Cs3(B12H12)Br (R-3m), at 300 K
functional: r²SCAN
third-order anharmonic force in classically sampled thermal configurations as a percent of the harmonic force: 16

KTh2Se6 (Immm)
functional: r2SCAN+rVV10
reflectivity for light of wavelength 450 nm: 23 %
reflectivity for light of wavelength 550 nm: 29 %
reflectivity for light of wavelength 633 nm: 34 %
reflectivity for light of wavelength 650 nm: 34 %

Ca2FeGaO5 (Pnma)
functional: r2SCAN+U
Ga a-axis RMS displacement at 298 K: 0.071 Å
square root of the b-axis mean-square displacement of Ga at 298 K: 0.062 Å
rms thermal displacement of Ga atoms parallel to c at 298 K: 0.070 Å
O a-axis RMS displacement at 298 K: 0.091 Å
square root of the b-axis mean-square displacement of O at 298 K: 0.085 Å
rms thermal displacement of O atoms parallel to c at 298 K: 0.082 Å

D024 ZrPt3 (P63/mmc)
functional: r²SCAN
imaginary dielectric function ε2 (interband only) at 3 eV: 30
imaginary dielectric function ε2 (interband only) at 5 eV: 12